r2SCAN run on tetragonal CoWZrSi2 (No. 119) finished: minimum optical phonon frequency ω_min at the Γ point (imaginary modes negative) = 123.0 cm^-1
r2SCAN run on tetragonal Ga3La2Mg (No. 123) finished: minimum optical phonon frequency ω_min at the Γ point (imaginary modes negative) = 59.64 cm^-1
HSE06 run on hexagonal niobium monoselenide (No. 187) finished: minimum optical phonon frequency ω_min at the Γ point (imaginary modes negative) = 271.1 cm^-1
HSE06 run on Ba2ZrTiN4 (P4mm), +1.2% biaxial strain in the (001) plane finished: minimum optical phonon frequency ω_min at the Γ point (imaginary modes negative) = 78.83 cm^-1
PBEsol run on ZrAl2 (P6/mmm), -4.5% uniaxial strain along [1-100] finished: minimum optical phonon frequency ω_min at the Γ point (imaginary modes negative) = 136.7 cm^-1
MACE-MPA-0 (machine-learned potential) run on tetragonal ZnNi6Mo (No. 123) finished: minimum optical phonon frequency ω_min at the Γ point (imaginary modes negative) = 126.4 cm^-1
MACE-MPA-0 (machine-learned potential) run on tetragonal Cu3CoTi4 (No. 99) finished: minimum optical phonon frequency ω_min at the Γ point (imaginary modes negative) = 45.08 cm^-1
HSE06 run on tetragonal AuPdTi2La (No. 107) finished: minimum optical phonon frequency ω_min at the Γ point (imaginary modes negative) = 98.14 cm^-1